PET-OMAD-S (machine-learned potential) predicts that ordered In0.8Ga0.2Bi [No. 119] has a volume of the conventional unit cell of 732.9 Å³, a number of atoms in the cell of 20 and a volume per atom of 36.64 Å³.

PET-MAD-S 1.6 (machine-learned potential) predicts that Mo5Ru [P4/mmm] has a volume of the conventional unit cell of 92.36 Å³ and a number of formula units Z of 1.

DFT (PBEsol) gives AsCs2Rb [No. 225] a unit-cell volume of 638.0 Å³ and a number of formula units Z of 4.

SevenNet-0 (machine-learned potential) gives paraelectric LiNbO3 [No. 167] a unit cell volume (hexagonal axes) of 334.6 Å³ and a number of atoms in the cell of 30.